DFT results

1. trigonal In7Bi2 (P-31m): PET-MAD-S 1.6 (machine-learned potential) elastic stiffness coefficient c11 47.55 GPa, elastic stiffness coefficient c12 41.03 GPa, elastic stiffness coefficient c13 36.64 GPa, elastic stiffness coefficient c33 50.72 GPa, elastic stiffness coefficient c44 0.70 GPa
2. tetragonal LaMg2Zn2 (I4/mmm): PBEsol (remark: doubtful: the cell is unstable against strain in DFT) elastic stiffness coefficient c11 39.57 GPa, elastic stiffness coefficient c12 75.15 GPa, elastic stiffness coefficient c13 44.69 GPa, elastic stiffness coefficient c33 76.74 GPa, elastic stiffness coefficient c44 33.66 GPa
3. TiPt3SiGe (P-6m2): MACE-MPA-0 (machine-learned potential) elastic stiffness coefficient c11 -307.0 GPa, elastic stiffness coefficient c12 763.0 GPa, elastic stiffness coefficient c13 145.5 GPa, elastic stiffness coefficient c33 301.3 GPa, elastic stiffness coefficient c44 -8.72 GPa
4. YAuTe2 (R-3m): LDA elastic stiffness coefficient c11 43.97 GPa, elastic stiffness coefficient c12 26.05 GPa, elastic stiffness coefficient c13 47.97 GPa, elastic stiffness coefficient c33 180.5 GPa, elastic stiffness coefficient c44 -6.37 GPa
5. RhPt2Sn2 (P-3m1): PBEsol (remark: doubtful: the cell is unstable against strain in DFT) elastic stiffness coefficient c11 164.2 GPa, elastic stiffness coefficient c12 213.3 GPa, elastic stiffness coefficient c13 92.36 GPa, elastic stiffness coefficient c33 238.1 GPa, elastic stiffness coefficient c44 26.60 GPa
6. tetragonal VIrCoGe (P4mm): PBEsol (remark: doubtful: the cell is unstable against strain in DFT) elastic stiffness coefficient c11 142.5 GPa, elastic stiffness coefficient c12 310.7 GPa, elastic stiffness coefficient c13 181.1 GPa, elastic stiffness coefficient c33 405.8 GPa, elastic stiffness coefficient c44 49.12 GPa